{"compound": "CO₂ (carbon dioxide)", "space_group": "#136", "method": "r2SCAN", "total magnetic moment per atom [μB per atom]": 0.0}
{"compound": "RbNiO2", "space_group": "I-42d", "method": "r2SCAN", "total magnetic moment per atom [μB per atom]": 0.0}
{"compound": "Cr₂Ni₉Ga", "space_group": "#123", "method": "r2SCAN", "total magnetic moment per atom [μB per atom]": 0.3}
{"compound": "MnGa₂Cl₄", "space_group": "#55", "method": "r2SCAN+U+rVV10", "total magnetic moment per atom [μB per atom]": 0.0}
{"compound": "ErPdSb", "space_group": "#216", "method": "WC", "total magnetic moment per atom [μB per atom]": 0.9}
{"compound": "CsIrTaO6", "space_group": "Imma", "method": "r2SCAN", "total magnetic moment per atom [μB per atom]": 0.0}
{"compound": "Co2TaGa", "space_group": "P63/mmc", "method": "r2SCAN", "total magnetic moment per atom [μB per atom]": 0.0}
{"compound": "Cs₂Cd₂Te₃", "space_group": "#15", "method": "r2SCAN", "total magnetic moment per atom [μB per atom]": 0.0}
{"compound": "ScWB3", "space_group": "Cmcm", "method": "r2SCAN", "total magnetic moment per atom [μB per atom]": 0.0}
{"compound": "ScMn2Pd9", "space_group": "P4/mmm", "method": "r2SCAN", "total magnetic moment per atom [μB per atom]": 0.0}
{"compound": "PrBO₃ (praseodymium borate)", "space_group": "#62", "method": "r2SCAN+rVV10", "remark": "4f moments left out", "total magnetic moment per atom [μB per atom]": 0.0}
{"compound": "Sc3RuSi3", "space_group": "Pnma", "method": "r2SCAN", "total magnetic moment per atom [μB per atom]": 0.0}